{"formula": "Fr3K(TeO3)2", "sg": "P-3m1", "xc": "r2SCAN+rVV10", "mean Bader charge (Fr) [e]": 0.86, "mean Bader charge (K) [e]": 0.88, "mean Bader charge (Te) [e]": 2.09, "mean Bader charge (O) [e]": -1.27}
{"formula": "ZnFe(PO4)2", "sg": "P21/m", "case": "temperature: 600 K", "xc": "r2SCAN+U", "remark": "metallic, and in good metals electrons carry most of the heat; the lattice part leaves out scattering by electrons, so may be too high", "lattice thermal conductivity within one 100 nm grain (a) [W/(m K)]": 1.5, "lattice thermal conductivity within one 100 nm grain (b) [W/(m K)]": 1.5, "lattice thermal conductivity within one 100 nm grain (c) [W/(m K)]": 1.4}
{"formula": "pyrophanite (MnTiO3)", "sg": "R-3", "xc": "harmonic phonons (r2SCAN+U, with PBEsol+U's Born charges)", "lowest optical phonon at Γ (negative if imaginary) by r2SCAN+U [cm⁻¹]": 164, "mean phonon frequency by r2SCAN+U [cm⁻¹]": 358.7, "zero-point energy by r2SCAN+U [meV per atom]": 66.7, "highest phonon by r2SCAN+U [cm⁻¹]": 735}
{"formula": "CoGa3", "sg": "P42/mnm", "xc": "r²SCAN", "energy given off on taking up solid S [eV per S atom]": 1.42, "mass that the first step takes up as S [%]": 12.0}
{"formula": "Tl2CuCdF6", "sg": "I4/mmm", "xc": "r²SCAN", "energy above hull [meV/atom]": 9, "cohesive energy [eV/atom]": 3.52, "density [g/cm³]": 7.47, "formation energy with spin-orbit coupling [eV/atom]": -2.036}
{"formula": "Sr3LaAl8", "sg": "P3m1", "xc": "r²SCAN", "interband ε2 (0.5 eV)": 88, "interband ε2 (0.75 eV)": 61, "interband ε2 (1 eV)": 32, "interband ε2 (1.25 eV)": 25, "interband ε2 (1.5 eV)": 24, "interband ε2 (2 eV)": 19}
{"formula": "Cs3Eu2I2Br5", "sg": "I4/mmm", "xc": "r2SCAN+rVV10", "formation energy [eV per atom]": -2.10}
{"formula": "Mg2SnTa2O8", "sg": "C2/c", "xc": "r²SCAN", "volume [Å³ per atom]": 12.5}
{"formula": "SrTiGeO5", "sg": "C2/c", "xc": "r²SCAN", "field gradient Vzz (Sr) [×10²¹ V/m²]": 10.1, "field gradient's asymmetry (Sr)": 0.07, "quadrupole coupling size (Sr) [MHz]": 74.3, "highest NQR line (Sr) [MHz]": 12.4, "field gradient Vzz (Ti) [×10²¹ V/m²]": -8.97, "field gradient's asymmetry (Ti)": 0.20}
{"formula": "YCuO3", "sg": "R-3c", "case": "+0.8% (0001) biaxial strain", "xc": "MS-PBEl", "density of states within about 0.2 eV of the Fermi level [states/eV per atom]": 0.234}
{"formula": "SrIr2Zn", "sg": "R-3m", "xc": "r²SCAN", "quadrupole coupling size (Zn) [MHz]": 34.1, "highest NQR line (Zn) [MHz]": 10.2}
{"formula": "Cs3NpO4(OH)2·3H2O", "sg": "C2/c", "xc": "r²SCAN", "mean on site force constant (Cs) [N/m]": 37, "mean on site force constant (Np) [N/m]": 884, "mean on site force constant (O) [N/m]": 322, "mean on site force constant (H) [N/m]": 251}